Calculated properties

CsLiNiF6 (P312) (using the CsLiPdF6 cell parameters) was studied in DFT-PBEsol, where its lowest optical phonon at the zone centre (negative if imaginary) equals 44.42 cm⁻¹.